C4H10K2O12P4Zn2 in P-1 by r²SCAN+rVV10 => m_h* at 18° from [1−11] 7.3 m_e, m_h* at 22° from [011] 11 m_e, effective hole mass along a direction tilted 15° from the normal to the b–c plane 25 m_e